Calculations on Ti5N2 (space group C2/c) with r²SCAN yield an E_hull of 30 meV atom⁻¹, an atomization energy per atom of 5.93 eV/atom, a density of states at the Fermi level of 0.52 per eV per atom, a bare electronic specific heat coefficient γ of 8.68 mJ/(mol K²) and a crystallographic density D_x of 4.83 g/cc.

With r²SCAN, we obtain for Cu4Au (space group Immm) an E_hull of 26 meV atom⁻¹, an atomization energy per atom of 3.81 eV/atom, a density of states at the Fermi level of 0.28 per eV per atom, a bare electronic specific heat coefficient γ of 3.30 mJ/(mol K²), a crystallographic density D_x of 11.75 g/cc and an E_form (SOC) of -0.016 eV/atom.

With r²SCAN, we obtain for Ag3PuI2F6 (space group C2/m) an E_hull of 87 meV atom⁻¹, an atomization energy per atom of 3.65 eV/atom, a density of states at the Fermi level of 0.55 per eV per atom, a bare electronic specific heat coefficient γ of 15.7 mJ/(mol K²), a crystallographic density D_x of 5.97 g/cc and an E_form (SOC) of -2.035 eV/atom.

With r²SCAN, we obtain for Sc2Mg3Ag2 (space group C2/m) an E_hull of 64 meV atom⁻¹, an atomization energy per atom of 2.81 eV/atom, a density of states at the Fermi level of 0.68 per eV per atom, a bare electronic specific heat coefficient γ of 11.20 mJ/(mol K²) and a crystallographic density D_x of 4.16 g/cc.

With r²SCAN, we obtain for La2Ir3AlSi4 (space group P-4m2) an E_hull of 59 meV atom⁻¹, an atomization energy per atom of 6.11 eV/atom, a density of states at the Fermi level of 0.55 per eV per atom, a bare electronic specific heat coefficient γ of 13.0 mJ/(mol K²), a crystallographic density D_x of 9.17 g/cc and an E_form (SOC) of -0.958 eV/atom.

With r2SCAN+U, we obtain for copper manganite (CuMn2O4) (space group I41/amd) an E_hull of 33 meV atom⁻¹, a density of states at the Fermi level of 0.31 per eV per atom, a bare electronic specific heat coefficient γ of 5.11 mJ/(mol K²) and a crystallographic density D_x of 5.34 g/cc. Experiment gives CuMn2O4 (Fd-3m) a density of 5270 kg/m³, or 5.27 g/cm³.

Calculations on Mg2ZrCu (space group I4/mmm) with r²SCAN yield an E_hull of 15 meV atom⁻¹, an atomization energy per atom of 3.33 eV/atom, a density of states at the Fermi level of 0.47 per eV per atom, a bare electronic specific heat coefficient γ of 4.40 mJ/(mol K²) and a crystallographic density D_x of 4.41 g/cc.

With r²SCAN, we obtain for AgAl3(BO3)4 (space group R32) an E_hull of 59 meV atom⁻¹, an atomization energy per atom of 6.13 eV/atom, a density of states at the Fermi level of 0.11 per eV per atom, a bare electronic specific heat coefficient γ of 5.0 mJ/(mol K²) and a crystallographic density D_x of 3.94 g/cc.

With r²SCAN, we obtain for SrPd2B2C (space group I4/mmm) an E_hull of 49 meV atom⁻¹, an atomization energy per atom of 5.43 eV/atom, a density of states at the Fermi level of 0.25 per eV per atom, a bare electronic specific heat coefficient γ of 3.54 mJ/(mol K²) and a crystallographic density D_x of 6.89 g/cc.

With r²SCAN, we obtain for Zr2Mo3Mn (space group R-3m) an E_hull of 25 meV atom⁻¹, an atomization energy per atom of 5.36 eV/atom, a density of states at the Fermi level of 0.70 per eV per atom, a bare electronic specific heat coefficient γ of 9.84 mJ/(mol K²) and a crystallographic density D_x of 8.20 g/cc.

With r²SCAN, we obtain for Sc4MgAgGa2 (space group R-3m) an E_hull of 34 meV atom⁻¹, an atomization energy per atom of 3.74 eV/atom, a density of states at the Fermi level of 0.73 per eV per atom, a bare electronic specific heat coefficient γ of 13.76 mJ/(mol K²) and a crystallographic density D_x of 4.73 g/cc.

With r²SCAN, we obtain for CaPt2In (space group P63/mmc) an E_hull of 84 meV atom⁻¹, an atomization energy per atom of 4.78 eV/atom, a density of states at the Fermi level of 0.39 per eV per atom, a bare electronic specific heat coefficient γ of 3.68 mJ/(mol K²), a crystallographic density D_x of 11.13 g/cc and an E_form (SOC) of -0.772 eV/atom.

Calculations on HfMn4Al8 (space group I4/mmm) with r²SCAN yield an E_hull of 34 meV atom⁻¹, an atomization energy per atom of 4.01 eV/atom, a density of states at the Fermi level of 0.46 per eV per atom, a bare electronic specific heat coefficient γ of 14.2 mJ/(mol K²), a crystallographic density D_x of 5.30 g/cc and an E_form (SOC) of -0.316 eV/atom.

With r²SCAN, we obtain for GdCrB4 (space group Pbam) an E_hull of 0.0 meV atom⁻¹, an atomization energy per atom of 6.03 eV/atom, a density of states at the Fermi level of 0.05 per eV per atom, a bare electronic specific heat coefficient γ of 0.72 mJ/(mol K²) and a crystallographic density D_x of 6.98 g/cc.

Calculations on Ba2IrO3 (space group Immm) with r²SCAN yield an E_hull of 63 meV atom⁻¹, an atomization energy per atom of 5.41 eV/atom, a density of states at the Fermi level of 0.27 per eV per atom, a bare electronic specific heat coefficient γ of 3.78 mJ/(mol K²), a crystallographic density D_x of 8.17 g/cc and an E_form (SOC) of -2.121 eV/atom.

Calculations on ordered Hf0.5Zr0.5Nb2 (space group F-43m) with r²SCAN yield an E_hull of 63 meV atom⁻¹, an atomization energy per atom of 6.24 eV/atom, a density of states at the Fermi level of 1.82 per eV per atom, a bare electronic specific heat coefficient γ of 12.87 mJ/(mol K²), a crystallographic density D_x of 8.89 g/cc and an E_form (SOC) of 0.055 eV/atom.